Simulation summary

Ac₂Sr₃N₄ (C2/m) was studied in r2SCAN, where its R(450 nm) equals 27 %, its R(550 nm) equals 30 %, its R(633 nm) equals 25 % and its R(650 nm) equals 25 %. Within r2SCAN, Pd/Sb site exchange in milotaite (PdSbSe) (charge: 0) is found to have a total energy change on exchanging the positions of two nearby atoms of 2.27 eV. Within r2SCAN, a configurationally random alloy of In₀.₀₇₇B₀.₉₂₃P (F-43m) is found to have an average B–P bond length of 1.99 angstrom and an average In–P bond length of 2.36 angstrom. ScTl₂KCl₆ (R-3) was studied in r2SCAN+rVV10, where its energy above the ground-state hull equals 26 meV/atom, its atomization energy per atom equals 3.74 eV per atom, its crystallographic density D_x equals 4.00 g/cm³ and its SOC-corrected formation energy equals -1.935 eV per atom. Within r2SCAN+rVV10, a-SnZnWOx (Sn:Zn:W = 58:27:15) (remark: a learned potential made the glass) is found to have a harmonic lattice specific heat C_V at 100 K of 0.166 J g⁻¹ K⁻¹, a harmonic lattice specific heat C_V at 150 K of 0.241 J g⁻¹ K⁻¹, a harmonic lattice specific heat C_V at 200 K of 0.300 J g⁻¹ K⁻¹, a harmonic lattice specific heat C_V at 250 K of 0.344 J g⁻¹ K⁻¹, a harmonic lattice specific heat C_V at 300 K of 0.376 J g⁻¹ K⁻¹ and a harmonic lattice specific heat C_V at 400 K of 0.419 J g⁻¹ K⁻¹. Ti₄CuN₃ (P6₃/mmc) was studied in r2SCAN, where its product of resistivity and electron mean free path along the least favourable axis equals 19.9 ×10⁻¹⁶ Ω m². Within r2SCAN with HSE06 band edges, Mg on La's site in Ca4LaO(BO3)3 (Cm) (in the growth that favours it most) is found to have a charge-state +2 formation energy (E_F at the VB maximum) of 2.03 eV, a charge-state 0 formation energy (E_F at the VB maximum) of 2.09 eV and a charge-state -1 formation energy (E_F at the VB maximum) of 3.55 eV. The Hᵢ defect in wurtzite zinc sulfide (P6₃mc) was studied in r2SCAN with HSE06 band edges, where its PL FWHM (300 K, electron capture, initial charge 0) equals 0.56 eV. Ba2MnPoO6 (Fm-3m) was studied in r2SCAN+U, where its energy above the ground-state hull equals 26 meV/atom, its crystallographic density D_x equals 7.43 g/cm³ and its SOC-corrected formation energy equals -2.199 eV per atom. S on N's site in Ba2Si5N8 (Pmn21) (site 2a at 0 0.8 0.84, in the growth that favours it most) was studied in r2SCAN with HSE06 band edges (remark: further charges may be stable), where its formation energy with the Fermi level at midgap equals 3.85 eV. EuLiFr₂Br₆ (Fm-3m) was studied in r2SCAN+rVV10, where its magnetic moment per atom equals 0.00 Bohr magnetons per atom. CeK₃P₂ (Ibam) was studied in r2SCAN+rVV10 shifted to the HSE06 gap, where its computed absorption onset energy minus bandgap equals 0.26 eV, its photon energy at which the direct absorption coefficient reaches 10 μm⁻¹ equals 3.13 eV, its absorption coefficient at 589 nm from direct transitions equals 3.2 per μm and its η_max of an ideal 0.5 μm thick solar cell (direct transitions only) equals 18.7 %.